formula & space group & theory & result \\
\hline
Ta₂Ru₃Al & Cmmm & optB88-vdW & unit-cell volume (Z = 2) 182.0 Å³ \\
CdSn₂O₃ & P4mm & r²SCAN+D3(BJ) & cell volume (12 atoms) 204.1 Å³ \\
MnHg₂TeO₆ & P1̄ & PBE+U & conventional cell volume (20 atoms) 330.4 Å³; volume per atom 16.52 Å³ \\
Sr₇Bi₃O₂ & I4/mmm & hybrid DFT (HSE06) & unit cell volume (Z = 2) 731.4 Å³ \\
Na2HgSiSe3Te & Cm & PET-MAD-S 1.6 (machine-learned potential) & volume of the unit cell (16 atoms) 447.7 Å³ \\
SbS₂ & C2/m & PET-OMAD-S+D3(BJ) (machine-learned potential) & cell volume V (Z = 4) 269.3 Å³ \\
InSe & R3̄m & r²SCAN+D3(BJ) & cell volume (hexagonal axes) 356.4 Å³; number of atoms in the cell 12 \\
AgBiO2 & R-3m & r²SCAN+D4 & cell volume V (hexagonal axes, 12 atoms) 218.3 Å³ \\
scheelite SrWO₄ & - & r²SCAN+rVV10 & unit cell volume (24 atoms) 345.6 Å³ \\
HfZrPt2Se4Te4 & Cm & HSE06+D3(BJ) & unit cell volume 566.1 Å³; number of atoms in the cell 24; volume per atom 23.59 Å³ \\
SnIr₃O₈ & Immm & MACE-MPA-0 (machine-learned potential) & unit cell volume 276.6 Å³; number of atoms in the cell 24; volume per atom 11.53 Å³ \\
Cs₂HgSe & Fm3̄m & MACE-MPA-0 (machine-learned potential) & conventional cell volume (16 atoms) 657.7 Å³ \\